DFT (r2SCAN) run on ScInO3 [P63/mmc], at 300 K finished: lattice thermal conductivity = 13 W/(m K), isotopically pure lattice thermal conductivity = 13 W/(m K), lattice thermal conductivity in 100 nm grains = 8.6 W/(m K), lattice thermal diffusivity = 5.0 mm²/s, isochoric heat capacity = 2.53 MJ/(m³ K), heat capacity weighted anharmonic linewidth percent of frequency = 2.2
r2SCAN+rVV10 run on AgGaGeSe₄ [I-4], at T = 300 K finished: lattice thermal conductivity (a) = 2.0 W/(m K), lattice thermal conductivity (b) = 2.0 W/(m K), lattice thermal conductivity (c) = 2.2 W/(m K)
r2SCAN+U run on strontium iron oxide Sr₂FeO₃ [Immm], at T = 300 K finished: lattice thermal conductivity = 6.8 W/(m K), isotopically pure lattice thermal conductivity = 6.8 W/(m K), lattice thermal conductivity in 100 nm grains = 4.7 W/(m K), lattice thermal diffusivity = 2.8 mm²/s, isochoric heat capacity = 2.39 MJ/(m³ K), heat capacity weighted anharmonic linewidth percent of frequency = 2.7
DFT (r2SCAN) run on BaPd(PO₄)₂ [R-3], at T = 300 K finished: lattice thermal conductivity = 4.6 W/(m K), isotopically pure lattice thermal conductivity = 4.7 W/(m K), lattice thermal conductivity in 100 nm grains = 3.3 W/(m K), lattice thermal diffusivity = 2.1 mm²/s, isochoric heat capacity = 2.19 MJ/(m³ K), heat capacity weighted anharmonic linewidth percent of frequency = 1.9
r2SCAN+rVV10 run on alpha-germanium selenide, at T = 600 K finished: lattice thermal conductivity (a) = 0.70 W/(m K), lattice thermal conductivity (b) = 4.1 W/(m K), lattice thermal conductivity (c) = 1.7 W/(m K)
r2SCAN+rVV10 run on α-arsenic triselenide, at T = 300 K finished: lattice thermal conductivity = 1.9 W/(m K), isotopically pure lattice thermal conductivity = 1.9 W/(m K), lattice thermal conductivity in 100 nm grains = 1.5 W/(m K), lattice thermal diffusivity = 1.3 mm²/s, isochoric heat capacity = 1.51 MJ/(m³ K), heat capacity weighted anharmonic linewidth percent of frequency = 1.2; vs observed: As2Se3 (amorphous): thermal conductivity 0.24 W/(m K)
r2SCAN+rVV10 run on CrMo₂Se₂S₄ [R3m], at T = 300 K finished: lattice thermal conductivity = 48 W/(m K), isotopically pure lattice thermal conductivity = 56 W/(m K), lattice thermal conductivity in 100 nm grains = 21 W/(m K), lattice thermal diffusivity = 25 mm²/s, isochoric heat capacity = 1.92 MJ/(m³ K), heat capacity weighted anharmonic linewidth percent of frequency = 0.34
DFT (r2SCAN) run on alpha-NaFeO2-type SrHfN₂, at T = 300 K finished: lattice thermal conductivity (a) = 7.7 W/(m K), lattice thermal conductivity (b) = 7.7 W/(m K), lattice thermal conductivity (c) = 5.5 W/(m K)
r2SCAN+rVV10 run on copper indium gallium telluride Cu₂InGaTe₄ [I-42m], at T = 600 K finished: lattice thermal conductivity (a) = 4.4 W/(m K), lattice thermal conductivity (b) = 4.4 W/(m K), lattice thermal conductivity (c) = 3.5 W/(m K)
DFT (r2SCAN) run on yttrium oxycyanamide [P-3m1], at T = 300 K finished: lattice thermal conductivity (a) = 11 W/(m K), lattice thermal conductivity (b) = 11 W/(m K), lattice thermal conductivity (c) = 6.2 W/(m K)
DFT (r2SCAN) run on silver metaborate [I-42d], at T = 300 K finished: lattice thermal conductivity = 8.3 W/(m K), isotopically pure lattice thermal conductivity = 8.4 W/(m K), lattice thermal conductivity in 100 nm grains = 6.0 W/(m K), lattice thermal diffusivity = 2.8 mm²/s, isochoric heat capacity = 2.98 MJ/(m³ K), heat capacity weighted anharmonic linewidth percent of frequency = 2.0
DFT (r2SCAN) run on LiUO₂(BO₃) [P2₁/c], at T = 300 K finished: lattice thermal conductivity (a) = 2.1 W/(m K), lattice thermal conductivity (b) = 3.0 W/(m K), lattice thermal conductivity (c) = 4.6 W/(m K)
DFT (r2SCAN) run on ScNbCo₂Bi₂ intermetallic [Pmn2₁], at T = 600 K finished: lattice thermal conductivity = 5.2 W/(m K), isotopically pure lattice thermal conductivity = 5.2 W/(m K), lattice thermal conductivity in 100 nm grains = 3.7 W/(m K), lattice thermal diffusivity = 2.4 mm²/s, isochoric heat capacity = 2.15 MJ/(m³ K), heat capacity weighted anharmonic linewidth percent of frequency = 1.2
DFT (r2SCAN) run on iron trialuminide [P4₂/mnm], at T = 600 K finished: lattice thermal conductivity = 4.3 W/(m K), isotopically pure lattice thermal conductivity = 4.4 W/(m K), lattice thermal conductivity in 100 nm grains = 3.4 W/(m K), lattice thermal diffusivity = 1.7 mm²/s, isochoric heat capacity = 2.61 MJ/(m³ K), heat capacity weighted anharmonic linewidth percent of frequency = 2.7
DFT (r2SCAN) run on magnesium orthovanadate [R-3m], at T = 600 K finished: lattice thermal conductivity (a) = 4.5 W/(m K), lattice thermal conductivity (b) = 4.5 W/(m K), lattice thermal conductivity (c) = 5.0 W/(m K)
DFT (r2SCAN) run on Y₃AgGeS₇ [P6₃], at T = 300 K finished: lattice thermal conductivity (a) = 1.1 W/(m K), lattice thermal conductivity (b) = 1.1 W/(m K), lattice thermal conductivity (c) = 1.9 W/(m K)
DFT (r2SCAN) run on magnesium silicide [Fm-3m], at T = 300 K finished: lattice thermal conductivity = 12 W/(m K), isotopically pure lattice thermal conductivity = 14 W/(m K), lattice thermal conductivity in 100 nm grains = 8.5 W/(m K), lattice thermal diffusivity = 7.1 mm²/s, isochoric heat capacity = 1.75 MJ/(m³ K), heat capacity weighted anharmonic linewidth percent of frequency = 1.4; vs observed: thermal conductivity 7.91 W/(m K)
r2SCAN+U+rVV10 run on rubidium manganese chloride RbMn₂Cl₅ [Cmcm], at T = 300 K finished: lattice thermal conductivity (a) = 1.0 W/(m K), lattice thermal conductivity (b) = 0.94 W/(m K), lattice thermal conductivity (c) = 1.0 W/(m K)
DFT (r2SCAN) run on copper gold fluoride CuAuF₄ [P-1], at T = 300 K finished: lattice thermal conductivity = 1.5 W/(m K), isotopically pure lattice thermal conductivity = 1.5 W/(m K), lattice thermal conductivity in 100 nm grains = 1.3 W/(m K), lattice thermal diffusivity = 0.58 mm²/s, isochoric heat capacity = 2.60 MJ/(m³ K), heat capacity weighted anharmonic linewidth percent of frequency = 4.8
DFT (r2SCAN) run on silver manganese chromium sulfide Ag₂MnCr₂S₆ [C2/m], at T = 300 K finished: lattice thermal conductivity (a) = 6.9 W/(m K), lattice thermal conductivity (b) = 6.8 W/(m K), lattice thermal conductivity (c) = 4.5 W/(m K)
DFT (r2SCAN) run on CuGaGeS₄ [I-4], at T = 600 K finished: lattice thermal conductivity = 4.8 W/(m K), isotopically pure lattice thermal conductivity = 4.9 W/(m K), lattice thermal conductivity in 100 nm grains = 2.8 W/(m K), lattice thermal diffusivity = 2.4 mm²/s, isochoric heat capacity = 1.99 MJ/(m³ K), heat capacity weighted anharmonic linewidth percent of frequency = 3.1
DFT (r2SCAN) run on gadolinium lutetium oxide GdLu₇O₁₂ [I2₁2₁2₁], at T = 600 K finished: lattice thermal conductivity (a) = 5.9 W/(m K), lattice thermal conductivity (b) = 5.7 W/(m K), lattice thermal conductivity (c) = 5.7 W/(m K)
DFT (r2SCAN) run on cobalt gallium vanadium selenide CoGaV₃Se₈ [R3m], at T = 300 K finished: lattice thermal conductivity (a) = 6.1 W/(m K), lattice thermal conductivity (b) = 6.1 W/(m K), lattice thermal conductivity (c) = 4.3 W/(m K)
DFT (r2SCAN) run on ScAlO3 [R-3], at 600 K finished: lattice thermal conductivity = 7.4 W/(m K), isotopically pure lattice thermal conductivity = 7.4 W/(m K), lattice thermal conductivity in 100 nm grains = 5.8 W/(m K), lattice thermal diffusivity = 2.0 mm²/s, isochoric heat capacity = 3.75 MJ/(m³ K), heat capacity weighted anharmonic linewidth percent of frequency = 3.1